{"formula": "CaSO4", "sg": "I222", "xc": "r2SCAN meta-GGA", "conventional cell volume [Å³]": 839.4, "number of formula units Z": 10, "volume per atom [Å³]": 13.99}
{"formula": "tetragonal CrN", "sg": "I4/mmm, no. 139", "xc": "SevenNet-l3i5 (machine-learned potential)", "cell volume V [Å³]": 35.92, "number of atoms in the cell": 4, "volume per atom [Å³]": 8.981}
{"formula": "cubic GaNiSc₂", "sg": "Fm3̄m, no. 225", "xc": "r2SCAN meta-GGA", "conventional cell volume (16 atoms) [Å³]": 275.7}
{"formula": "trigonal MoHfSe₃Te", "sg": "P3m1, no. 156", "xc": "rev-vdW-DF2", "unit-cell volume (6 atoms) [Å³]": 140.6}